r2SCAN run on Ga2IrO6 (Pnnm) finished: ΔH_f = -1.36 eV atom⁻¹
r2SCAN run on TlSeO4 (R-3) finished: ΔH_f = -0.78 eV atom⁻¹
r²SCAN+rVV10 run on Ir0.083Bi1.917Te3 (R-3m), random solid solution finished: ΔH_f = -0.26 eV atom⁻¹
r2SCAN run on La3Si6N11 (P4bm) finished: ΔH_f = -1.53 eV atom⁻¹
PBEsol run on Ga3Al2N2As3 (R3m) finished: ΔH_f = -0.22 eV atom⁻¹
r²SCAN+rVV10 run on NiAu8In5 (Amm2) (remark: doubtful: it includes the strain energy of another functional's geometry) finished: ΔH_f = -0.10 eV atom⁻¹
r2SCAN run on BaSrPbO4 (Cmcm) finished: ΔH_f = -2.19 eV atom⁻¹
r2SCAN run on Zn4HfN4 (C2/m) finished: ΔH_f = -0.46 eV atom⁻¹